DFT results

When DySeO3Cl [Pnma] is calculated with DFT-r2SCAN, the mean Dy on-site force constant is 219 N/m, the mean Se on-site force constant is 548 N/m, the mean Cl on-site force constant is 55 N/m and the mean O on-site force constant is 240 N/m.
When tribarium tungstate (Ba3WO6) [R-3] is calculated with DFT-r2SCAN, the mean Ba on-site force constant is 109 N/m, the mean W on-site force constant is 534 N/m and the mean O on-site force constant is 163 N/m.
When Zn4B2S6O25 [P-3] is calculated with DFT-r2SCAN, the mean Zn on-site force constant is 133 N/m, the mean B on-site force constant is 490 N/m, the mean S on-site force constant is 1260 N/m and the mean O on-site force constant is 398 N/m.
We ran r²SCAN+rVV10 on K3GdAs2S8 [C2/c] and found that its mean K on-site force constant is 28 N/m, its mean Gd on-site force constant is 124 N/m, its mean As on-site force constant is 333 N/m and its mean S on-site force constant is 122 N/m.